Compound	Space group	Method	Bulk modulus (Reuss bound) at 300 K calculated with r²SCAN [GPa]
Mn₂ErSi₂	I4/mmm	r²SCAN, Reuss's bound at 300 K	126.9
Al₂CaSi₆O₁₆	P1	r²SCAN, Reuss's bound at 300 K	20.4
AgSnSe2	R-3m	r²SCAN+rVV10, Reuss's bound at 300 K	65.7